DFT results

Q: What does r2SCAN, quasi-harmonic to first order, at constant pressure, with the electrons' part, if any give for lanthanum silver oxide (LaAgO2) (P63/mmc, hexagonal)?
A: The heat capacity at constant pressure at 300 K (r2SCAN) is 86.4 J/(mol K).

Q: What does r2SCAN+U give for HfV2F8 (C2/m)?
A: The vibrational contribution to the entropy at 50 K is 22 J/(mol K), the vibrational contribution to the entropy at 100 K is 74 J/(mol K), the vibrational contribution to the entropy at 200 K is 180 J/(mol K), the vibrational contribution to the entropy at 298 K is 266 J/(mol K), the vibrational contribution to the entropy at 600 K is 440 J/(mol K) and the vibrational contribution to the entropy at 1000 K is 575 J/(mol K).